YNiCu in Pmma, #51 by MACE-MPA-0 (machine-learned potential) -> unit cell volume 108.4 Å³, number of formula units Z 2, volume per atom 18.07 Å³
TiMn2 in P63/mmc by r2SCAN+D3 -> volume of the conventional unit cell 166.0 Å³, number of atoms in the cell 12
Gd2Zn2In in P4/mbm by MACE-MPA-0 (machine-learned potential) -> conventional cell volume (Z = 2) 236.7 Å³
Be2Ga6Sn3B2O20 in P-1 by HSE06 -> unit cell volume (33 atoms) 324.4 Å³, volume per atom 9.830 Å³